First-principles data

r²SCAN+U run on Fe₂V(PO₄)₃ (C2/c) finished: distance to the convex hull = 37 meV atom⁻¹, D_calc = 3.48 g/cm^3
r²SCAN+U run on monoclinic bismuth manganite (C2/c) finished: distance to the convex hull = 23 meV atom⁻¹, D_calc = 8.30 g/cm^3, formation energy with SOC = -1.594 eV per atom [experiment: BiMnO3 (perovskite): density 8.43 g/cm³ (from unit-cell volume)]
r²SCAN+rVV10 run on Tl₂PbHfCl₈ (P2/m) finished: distance to the convex hull = 108 meV atom⁻¹, E_coh per atom = 3.72 eV per atom, D_calc = 4.76 g/cm^3, formation energy with SOC = -1.579 eV per atom
r²SCAN run on CdPdF₆ (R3̄) finished: distance to the convex hull = 0.0 meV atom⁻¹, E_coh per atom = 3.17 eV per atom, D_calc = 5.12 g/cm^3 [experiment: density 5.07 g/cm³ (LiSbF6 type, direct density measurement)]
r²SCAN run on Mg₄B₂S₆O₂₅ (P3̄) finished: distance to the convex hull = 0.0 meV atom⁻¹, E_coh per atom = 4.93 eV per atom, D_calc = 2.82 g/cm^3
r²SCAN+rVV10 run on Rb3BiCl6 (P21/c) finished: distance to the convex hull = 20 meV atom⁻¹, E_coh per atom = 3.20 eV per atom, D_calc = 3.33 g/cm^3, formation energy with SOC = -1.868 eV per atom [experiment: Rb3BiCl6 (phase not stated): density 3.24 g/cm³ (298 K, pycnometry)]
r²SCAN run on Tl₂UTe₂O₈ (P1̄) finished: distance to the convex hull = 0.0 meV atom⁻¹, E_coh per atom = 4.59 eV per atom, D_calc = 7.02 g/cm^3, formation energy with SOC = -1.724 eV per atom
r²SCAN run on Sr₄Al₆PoO₁₂ (I4̄3m) finished: distance to the convex hull = 0.0 meV atom⁻¹, E_coh per atom = 6.03 eV per atom, D_calc = 3.63 g/cm^3, formation energy with SOC = -3.200 eV per atom
r²SCAN run on La6BO6N3 (Cmcm) finished: distance to the convex hull = 0.0 meV atom⁻¹, E_coh per atom = 6.74 eV per atom, D_calc = 6.48 g/cm^3 [experiment: density 6.437 g/cm³ (orthorhombic, calculated from X-ray cell)]
r²SCAN run on ZnH₂C₄O₄ (C2/c) finished: distance to the convex hull = 189 meV atom⁻¹, E_coh per atom = 5.17 eV per atom, D_calc = 2.49 g/cm^3
r²SCAN+U run on NaTl₂NpCl₆ (C2/m) finished: distance to the convex hull = 38 meV atom⁻¹, D_calc = 4.80 g/cm^3
r²SCAN run on PtCrGeO₆ (P4₂nm) finished: distance to the convex hull = 14 meV atom⁻¹, E_coh per atom = 4.87 eV per atom, D_calc = 7.76 g/cm^3, formation energy with SOC = -1.542 eV per atom
r²SCAN+rVV10 run on CsKHI₃ (Cmcm) finished: distance to the convex hull = 66 meV atom⁻¹, E_coh per atom = 2.52 eV per atom, D_calc = 3.51 g/cm^3, formation energy with SOC = -1.105 eV per atom
r²SCAN run on MgV₂Se₄ (C2/m) finished: distance to the convex hull = 11 meV atom⁻¹, E_coh per atom = 4.15 eV per atom, D_calc = 5.10 g/cm^3
r²SCAN+rVV10 run on KPu₂Br₅ (Immm) finished: distance to the convex hull = 15 meV atom⁻¹, E_coh per atom = 3.81 eV per atom, D_calc = 6.37 g/cm^3, formation energy with SOC = -1.773 eV per atom
r²SCAN+rVV10 run on Cs₃NaU₃Se₈ (R3̄m) finished: distance to the convex hull = 17 meV atom⁻¹, E_coh per atom = 4.44 eV per atom, D_calc = 5.70 g/cm^3, formation energy with SOC = -1.564 eV per atom